Computed values

DFT (r2SCAN) run on Ca3CoN3 (space group P63/m), start: r²SCAN finished: energy gap Eg of the r²SCAN calculation used as input to G₀W₀ = 0.91 eV
derived from DFT (r2SCAN) run on wurtzite-kesterite Cu₂ZnSiS₄ finished: energy gap Eg of the r²SCAN calculation used as input to G₀W₀ = 2.09 eV